DFT results

Calculations on MgCd3Po4 (P-43m) with HSE06 hybrid DFT yield a calculated minimum direct band gap of 0.562 eV. Calculations on an As-for-Ti substitution (As_Ti) in AlB2-type titanium diboride (1 in 8) with r²SCAN+rVV10 yield a substitutional energy of 8.07 eV. Calculations on SrPd2Si2 (I4/mmm, No. 139) with r2SCAN meta-GGA yield an electronic density of states at the Fermi level N(E_F) of 0.54 per eV per atom. With r2SCAN meta-GGA, we obtain for Cu3Sn (Cmcm, No. 63) an average Cu vibrational frequency ω_av of 134 1/cm and an average Sn vibrational frequency ω_av of 127 1/cm. With r²SCAN+rVV10 with HSE06 band edges, we obtain for the SrNbO3(100)/aluminum arsenide (110) contact (remark: this method failed a lab check: a barrier's change between two metals on one substrate) a Schottky barrier to the conduction band of 0.754 eV and a Schottky barrier to the valence band of 1.23 eV. With r2SCAN meta-GGA, we obtain for La2AuGe3 (Imm2, No. 44) an unscreened Drude plasma frequency ħω_p of 3.55 eV, a minimum unscreened ħω_p over polarizations of 3.04 eV, a lowest plasmon excitation energy of 13.16 eV, a total solar absorptance of an opaque surface of 48 %, a luminous transmittance of a 10 nm thick film of 28 % and a width of the energy range where the principal components of Re ε differ in sign of 0.00 eV. With r2SCAN meta-GGA, we obtain for zinc-blende AlAs (F-43m) an energy above the convex hull of 0.0 meV atom⁻¹, a cohesive energy per atom of 3.86 eV per atom and a density of 3.70 g/cm³. As measured, it has a cohesive energy of 774 kJ/mol (zincblende, heat of atomization at 298 K, from thermochemical data) and a density of 3.79 g/cm³ (298 K). With r2SCAN meta-GGA, we obtain for Cs2NpB2O7 (C2/c, No. 15) a conduction-band effective mass of 15.00 mₑ. With r2SCAN meta-GGA, we obtain for HfIr2Cu (P4/mmm, No. 123) a cell volume per atom of 14.8 Å^3/atom. With r²SCAN+rVV10, we obtain for AlGaAs2(112) [zincblende (110)] with a Zr5Ge3(10-10) overlayer (remark: this method failed a lab check: work of separation) a work of separation W_sep of 2.46 J m⁻². With r²SCAN with HSE06 band edges, we obtain for Al on Hf's site in BaHf2O5 (C2/m) (site 4i at 0.29 0 0.13) a zero-phonon transition energy for electron capture by the q = 0 defect of 4.17 eV, a Franck–Condon relaxation energy on electron trapping by the 0 charge state of 1.64 eV, an average phonon energy ⟨ħω⟩ for electron trapping at a defect of charge 0 of 59 meV, a lower limit of the Huang-Rhys parameter for electron capture at q = 0 of 27.7, a classical ΔE_b for nonradiative electron capture at charge 0 of 0.97 eV and a luminescence peak if a centre of charge 0 captures an electron radiatively of 2.52 eV. With r2SCAN meta-GGA, we obtain for MnTi5N6 (C2/m, No. 12) a C11 of 514 GPa, a C12 of 146 GPa, a C13 of 151 GPa, a C22 of 516 GPa, a C23 of 161 GPa and a C33 of 500 GPa.